Cu3Al in P63/mmc by PBEsol => unit cell volume 95.95 Å³, number of formula units Z 2
hcp Y by PBEsol => conventional cell volume (2 atoms) 62.62 Å³
HgAs₂ in Fmmm by vdW-DF3-opt1 => cell volume V 277.9 Å³, number of atoms in the cell 12, volume per atom 23.16 Å³
ZrTaTi₂Si₄ in Pmm2 by PBEsol => unit cell volume (8 atoms) 122.7 Å³